{"compound": "Ti4VPd", "space_group": "C2/m", "method": "r²SCAN", "elastic modulus c44 [GPa]": 65.4, "elastic modulus c55 [GPa]": 65.3, "elastic modulus c66 [GPa]": 78.4, "elastic modulus c15 [GPa]": -17.0, "elastic modulus c25 [GPa]": 5.8, "elastic modulus c35 [GPa]": -0.1}
{"compound": "Ca₈Fe₅W₃O₂₄", "space_group": "P-1, no. 2", "method": "r²SCAN+U", "elastic modulus c45 [GPa]": -7.5, "elastic modulus c46 [GPa]": 2.5, "elastic modulus c56 [GPa]": 2.2}
{"compound": "C₁₄H₁₈Cl₄MoN₂", "space_group": "C2/m, no. 12", "method": "r²SCAN+rVV10", "elastic modulus c44 [GPa]": 3.7, "elastic modulus c55 [GPa]": 13.5, "elastic modulus c66 [GPa]": 5.4, "elastic modulus c15 [GPa]": 3.0, "elastic modulus c25 [GPa]": 2.8, "elastic modulus c35 [GPa]": -0.4}
{"compound": "Cu2Ge3O8", "space_group": "C2/m", "method": "r²SCAN", "elastic modulus c46 [GPa]": 4.6}
{"compound": "La₃Pt₂Si₃", "space_group": "Cmcm, no. 63", "method": "r²SCAN", "elastic modulus c11 [GPa]": 168, "elastic modulus c12 [GPa]": 64.4, "elastic modulus c13 [GPa]": 61.4, "elastic modulus c22 [GPa]": 135, "elastic modulus c23 [GPa]": 56.9, "elastic modulus c33 [GPa]": 136}
{"compound": "CaAuAl₂", "space_group": "Cmcm, no. 63", "method": "r²SCAN", "elastic modulus c44 [GPa]": 48.2, "elastic modulus c55 [GPa]": 76.4, "elastic modulus c66 [GPa]": 43.6}
{"compound": "SrIr₂Si₂", "space_group": "Fddd, no. 70", "method": "r²SCAN", "elastic modulus c11 [GPa]": 149, "elastic modulus c12 [GPa]": 74.3, "elastic modulus c13 [GPa]": 113, "elastic modulus c22 [GPa]": 267, "elastic modulus c23 [GPa]": 95.7, "elastic modulus c33 [GPa]": 251}
{"compound": "NaSr₃Gd(PO₄)₃F", "space_group": "P-3, no. 147", "method": "r²SCAN", "elastic modulus c11 [GPa]": 140, "elastic modulus c12 [GPa]": 54.3, "elastic modulus c13 [GPa]": 45.7, "elastic modulus c33 [GPa]": 165, "elastic modulus c44 [GPa]": 33.5, "elastic modulus c14 [GPa]": 4.8}
{"compound": "Ca₅In₂N₄", "space_group": "Cmce, no. 64", "method": "r²SCAN", "elastic modulus c44 [GPa]": 50.7, "elastic modulus c55 [GPa]": 57.5, "elastic modulus c66 [GPa]": 40.3}
{"compound": "La₆BiP₂S₃", "space_group": "C2/m, no. 12", "method": "r²SCAN+rVV10", "elastic modulus c44 [GPa]": 75.2, "elastic modulus c55 [GPa]": 34.6, "elastic modulus c66 [GPa]": 31.2, "elastic modulus c15 [GPa]": 20.6, "elastic modulus c25 [GPa]": -10.2, "elastic modulus c35 [GPa]": -7.2}
{"compound": "BaUO₄ (barium uranate)", "space_group": "Pbcm, no. 57", "method": "r²SCAN", "elastic modulus c11 [GPa]": 139, "elastic modulus c12 [GPa]": 63.1, "elastic modulus c13 [GPa]": 76.5, "elastic modulus c22 [GPa]": 185, "elastic modulus c23 [GPa]": 47.0, "elastic modulus c33 [GPa]": 207}
{"compound": "Nb5As3", "space_group": "Pnma", "method": "r²SCAN", "elastic modulus c11 [GPa]": 306, "elastic modulus c12 [GPa]": 135, "elastic modulus c13 [GPa]": 137, "elastic modulus c22 [GPa]": 273, "elastic modulus c23 [GPa]": 128, "elastic modulus c33 [GPa]": 308}
{"compound": "SrV₆O₁₁", "space_group": "Cc, no. 9", "method": "r²SCAN+U", "elastic modulus c44 [GPa]": 85.7, "elastic modulus c55 [GPa]": 97.2, "elastic modulus c66 [GPa]": 64.8, "elastic modulus c15 [GPa]": -3.5, "elastic modulus c25 [GPa]": -3.3, "elastic modulus c35 [GPa]": 1.1}
{"compound": "C₆H₁₆Cl₂N₂Pd", "space_group": "Cc, no. 9", "method": "r²SCAN+rVV10", "elastic modulus c44 [GPa]": 8.2, "elastic modulus c55 [GPa]": 10.3, "elastic modulus c66 [GPa]": 6.2, "elastic modulus c15 [GPa]": 0.3, "elastic modulus c25 [GPa]": -4.3, "elastic modulus c35 [GPa]": 0.1}
{"compound": "Heusler GdAg₂In", "method": "r²SCAN", "elastic modulus c11 [GPa]": 101, "elastic modulus c12 [GPa]": 73.8, "elastic modulus c44 [GPa]": 40.5}
{"compound": "WMoSe4", "space_group": "Cmm2", "method": "r²SCAN+rVV10", "remark": "elastically unstable", "elastic modulus c11 [GPa]": 190, "elastic modulus c12 [GPa]": 17.0, "elastic modulus c13 [GPa]": 43.7, "elastic modulus c22 [GPa]": 42.0, "elastic modulus c23 [GPa]": 6.9, "elastic modulus c33 [GPa]": 190}
{"compound": "BaWTeO₅F₂", "space_group": "P2₁/c, no. 14", "method": "r²SCAN", "elastic modulus c44 [GPa]": 42.4, "elastic modulus c55 [GPa]": 21.8, "elastic modulus c66 [GPa]": 21.2, "elastic modulus c15 [GPa]": 1.9, "elastic modulus c25 [GPa]": -0.6, "elastic modulus c35 [GPa]": -18.2}
{"compound": "YCrTeO6", "space_group": "P-31c", "method": "r²SCAN+U", "elastic modulus c11 [GPa]": 304, "elastic modulus c12 [GPa]": 132, "elastic modulus c13 [GPa]": 107, "elastic modulus c33 [GPa]": 198, "elastic modulus c44 [GPa]": 86.9, "elastic modulus c15 [GPa]": 21.7}
{"compound": "BaSiTeO₆", "space_group": "P312, no. 149", "method": "r²SCAN", "elastic modulus c11 [GPa]": 262, "elastic modulus c12 [GPa]": 104, "elastic modulus c13 [GPa]": 55.5, "elastic modulus c33 [GPa]": 152, "elastic modulus c44 [GPa]": 40.7, "elastic modulus c15 [GPa]": -20.3}
{"compound": "La₆Mg₅Ga", "space_group": "Cmmm, no. 65", "method": "r²SCAN", "elastic modulus c44 [GPa]": 36.8, "elastic modulus c55 [GPa]": 35.8, "elastic modulus c66 [GPa]": 9.6}
{"compound": "Cs₂U₃(HPO₃)₄(PO₄)₂", "space_group": "C2/m, no. 12", "method": "r²SCAN+U", "elastic modulus c44 [GPa]": 8.6, "elastic modulus c55 [GPa]": 27.7, "elastic modulus c66 [GPa]": 12.7, "elastic modulus c15 [GPa]": -18.7, "elastic modulus c25 [GPa]": -3.2, "elastic modulus c35 [GPa]": -6.8}
{"compound": "Ti₅AgZn₆", "space_group": "Immm, no. 71", "method": "r²SCAN", "elastic modulus c11 [GPa]": 155, "elastic modulus c12 [GPa]": 106, "elastic modulus c13 [GPa]": 80.4, "elastic modulus c22 [GPa]": 129, "elastic modulus c23 [GPa]": 98.2, "elastic modulus c33 [GPa]": 158}
{"compound": "Y₂CoAl₃", "space_group": "P6₃/mmc, no. 194", "method": "r²SCAN", "elastic modulus c11 [GPa]": 175, "elastic modulus c12 [GPa]": 49.5, "elastic modulus c13 [GPa]": 42.2, "elastic modulus c33 [GPa]": 166, "elastic modulus c44 [GPa]": 55.7}
{"compound": "FeGe₂F₆", "space_group": "C2/c, no. 15", "method": "r²SCAN+U+rVV10", "elastic modulus c46 [GPa]": -10.4}
{"compound": "Tm₂CoGe₂", "space_group": "C2/m, no. 12", "method": "r²SCAN", "elastic modulus c44 [GPa]": 68.6, "elastic modulus c55 [GPa]": 63.0, "elastic modulus c66 [GPa]": 65.9, "elastic modulus c15 [GPa]": -5.2, "elastic modulus c25 [GPa]": 10.3, "elastic modulus c35 [GPa]": 7.0}
{"compound": "KZn4Sb3O12", "space_group": "R3", "method": "r²SCAN", "elastic modulus c15 [GPa]": -10.3}
{"compound": "SrFe3(P2O7)2", "space_group": "P21/c", "method": "r²SCAN+U", "elastic modulus c44 [GPa]": 53.5, "elastic modulus c55 [GPa]": 54.1, "elastic modulus c66 [GPa]": 48.7, "elastic modulus c15 [GPa]": -0.6, "elastic modulus c25 [GPa]": 10.0, "elastic modulus c35 [GPa]": 10.4}
{"compound": "kappa-Zr₉Mo₄Ni", "method": "r²SCAN", "elastic modulus c11 [GPa]": 187, "elastic modulus c12 [GPa]": 104, "elastic modulus c13 [GPa]": 109, "elastic modulus c33 [GPa]": 194, "elastic modulus c44 [GPa]": 35.8}
{"compound": "C₁₀H₁₂O₃", "space_group": "P2₁, no. 4", "method": "r²SCAN+rVV10", "elastic modulus c11 [GPa]": 56.1, "elastic modulus c12 [GPa]": 14.8, "elastic modulus c13 [GPa]": 14.0, "elastic modulus c22 [GPa]": 15.5, "elastic modulus c23 [GPa]": 10.0, "elastic modulus c33 [GPa]": 23.2}
{"compound": "Sc₅Ru₄Au", "space_group": "P4/mmm, no. 123", "method": "r²SCAN", "elastic modulus c11 [GPa]": 259, "elastic modulus c12 [GPa]": 83.8, "elastic modulus c13 [GPa]": 90.8, "elastic modulus c33 [GPa]": 239, "elastic modulus c44 [GPa]": 46.9, "elastic modulus c66 [GPa]": 50.1}
{"compound": "C₈H₈O₄Zn", "space_group": "P-1, no. 2", "method": "r²SCAN+rVV10", "elastic modulus c45 [GPa]": 1.3, "elastic modulus c46 [GPa]": -3.8, "elastic modulus c56 [GPa]": 2.1}
{"compound": "La₄V₅Si₄O₂₂", "space_group": "P-1, no. 2", "method": "r²SCAN+U", "elastic modulus c45 [GPa]": 0.8, "elastic modulus c46 [GPa]": -3.1, "elastic modulus c56 [GPa]": 3.1}